- Ca<sub>2</sub>HgTl (Fm-3m): r2SCAN, from the Fermi surface direction-averaged plasma frequency 6.20 eV
- NbMo<sub>3</sub> (Immm): r2SCAN, from the Fermi surface direction-averaged plasma frequency 7.47 eV
- Ba<sub>4</sub>O<sub>3</sub> (R-3m): r2SCAN, from the Fermi surface direction-averaged plasma frequency 2.37 eV
- InTaS<sub>2</sub> (P-6m2): r2SCAN, from the Fermi surface direction-averaged plasma frequency 3.69 eV
- NbV<sub>2</sub>C (Cmcm): r2SCAN, from the Fermi surface direction-averaged plasma frequency 4.05 eV
- Ta<sub>3</sub>Al (Pm-3n): r2SCAN, from the Fermi surface direction-averaged plasma frequency 4.60 eV
- Mg<sub>2</sub>CoH<sub>6</sub> (Fm-3m): r2SCAN, from the Fermi surface direction-averaged plasma frequency 3.39 eV